First-principles data

With MACE-MPA-0 (machine-learned potential), we obtain for Ce₃AlN [#221] a lowest optical phonon at the zone centre (negative if imaginary) of 62.37 cm⁻¹.
With PBEsol, we obtain for Y2O2Se [P-3m1] (-2% uniaxial strain along [11-20]) a lowest optical phonon at the zone centre (negative if imaginary) of 138.3 cm⁻¹, a mean lattice thermal conductivity at 300 K of 15.56 W/(m K), a lattice thermal conductivity across the c axis at 300 K of 16.29 W/(m K), a lattice thermal conductivity along the c axis at 300 K of 14.12 W/(m K) and a mean lattice thermal conductivity at 300 K with a single isotope of each element of 16.24 W/(m K).
With PBEsol+D3(BJ)-ATM, we obtain for tetradymite-type Sb₂SeTe₂ [#166] (at a pressure of 1 GPa) a lowest optical phonon at the zone centre (negative if imaginary) of 55.39 cm⁻¹.
With r2SCAN, we obtain for wolframite InTaO₄ [#13] a lowest optical phonon at the zone centre (negative if imaginary) of 108.3 cm⁻¹, a mean lattice thermal conductivity at 300 K of 12.77 W/(m K) and a mean lattice thermal conductivity at 300 K with a single isotope of each element of 12.78 W/(m K).
With rVV10, we obtain for Pb₅SnS₅Te [#156] ((112̄0)-plane biaxial strain: -3%, cell clamped out of plane) a lowest optical phonon at the zone centre (negative if imaginary) of 25.86 cm⁻¹.
Calculations on Mg₂Hg₂SSe₃ [#156] with r²SCAN+D3(BJ) yield a lowest optical phonon at the zone centre (negative if imaginary) of 20.20 cm⁻¹.
With PBEsol, we obtain for Al₂Tl₂TeSe₃ [#156] a lowest optical phonon at the zone centre (negative if imaginary) of 32.28 cm⁻¹.
With r2SCAN, we obtain for Na₂TiTeO₆ [#148] a lowest optical phonon at the zone centre (negative if imaginary) of 74.64 cm⁻¹.
With r2SCAN, we obtain for Ca₄Cd₄SiGe₃ [#107] a lowest optical phonon at the zone centre (negative if imaginary) of 74.10 cm⁻¹.
Calculations on Ca₂RhPt₃ [#166] ([11̄00], [0001] shear strain component = +6.75%) with HSE06 yield a lowest optical phonon at the zone centre (negative if imaginary) of 71.34 cm⁻¹.
Calculations on Ti4PAsBiSb [P2/m] (-3% biaxial strain in the (001) plane) with PBEsol yield a lowest optical phonon at the zone centre (negative if imaginary) of 61.85 cm⁻¹.
With PBEsol, we obtain for Ti₄PN₂S [#187] a lowest optical phonon at the zone centre (negative if imaginary) of 154.9 cm⁻¹, a resistivity from phonons at 300 K (in the basal plane) of 18.59 μΩ cm, a resistivity from phonons at 300 K (along c) of 20.02 μΩ cm, an electron-phonon coupling constant λ of 0.305 and an electrons' mean free path at 300 K of 7.933 nm.
With SevenNet-0 (machine-learned potential), we obtain for HfMoZn₄ [#216] a lowest optical phonon at the zone centre (negative if imaginary) of 58.94 cm⁻¹.
Calculations on SrRu₂O₆ [#162] with PBEsol yield a lowest optical phonon at the zone centre (negative if imaginary) of 105.0 cm⁻¹.